Simulation summary

We ran r2SCAN+rVV10 on BaIn2Se4 (space group I422) (T = 600 K) and found that its intragrain lattice thermal conductivity along a for a grain size of 100 nm is 0.52 W m-1 K-1, its grain-interior phonon thermal conductivity parallel to b at 100 nm grain size is 0.52 W m-1 K-1 and its intragranular κ_lat along the c axis (grain size 100 nm) is 1.4 W m-1 K-1.
We ran r2SCAN shifted to the HSE06 gap on calcium iron hydride (space group Fm-3m) and found that its long-wavelength limit of the optical refractive index n∞ is 1.96, its electronic contribution to the dielectric constant is 3.85, its refractive index at 589 nm is 2.01, its V-number is 33, its direct absorption onset at α = 1 μm⁻¹ is 4.40 eV and its computed absorption onset energy minus bandgap is 0.48 eV.
We ran r2SCAN+rVV10 with HSE06 band edges on As vacancy in Mg2SnSiAs4 (space group I-4) (in the growth that favours it most) and found that its formation energy ΔEf with the Fermi level at the center of the bandgap is 2.31 eV.
We ran r2SCAN+U on a (21-31)-oriented Ho3CrO6 surface (space group R-3) (remark: 4f levels left out) and found that its valence band maximum below the vacuum level is 4.77 eV.